DFT results

According to SevenNet-0 (machine-learned potential), NaBiSn2O6 [R3] has a V/N of 13.5 Å^3/atom. According to r²SCAN, calcium platinum silicide (Ca2PtSi2) [C2/m, #12] has a bare intraband plasma frequency ħω_p of 3.48 eV, a minimum unscreened plasma energy over polarizations of 2.13 eV, an energy of the lowest-lying plasmon of 14.36 eV, a solar absorptivity of the opaque material of 52 %, a visible light transmittance of a 10 nm film of 35 % and a width of the photon-energy range with hyperbolic dispersion of 0.00 eV. At the r²SCAN+rVV10 level, C13H9N3O6S4 [P-1] shows an n-type DOS effective mass of 12 m_e, an effective conduction band density of states (300 K) of 1e+21 cm^-3, an energy separation between the two lowest conduction bands of 0.00 eV, an effective mass of a hole (m*_h) of 6.3 m_e, a m*_DOS,h of 4.3 m_e and a valence-band effective DOS at 300 K of 2.2e+20 cm^-3. At the r²SCAN level, Mg6PdPt2 [P-3m1] shows a colour parameter L* of 81, an a* coordinate in CIELAB color space of 5, a CIE b* of 0.00 and a chroma C* of 5.